compound & case & method & remark & defect magnetic moment μ in the q = +2 state [Bohr magnetons] \\
\hline
m-hafnium(IV) oxide & pair made of hafnium-site calcium and an oxygen monovacancy & DFT-HSE06 & the host may rearrange around Ca_Hf–v_O(+2); a lower state of Ca_Hf–v_O(+2) may be missing & 0 \\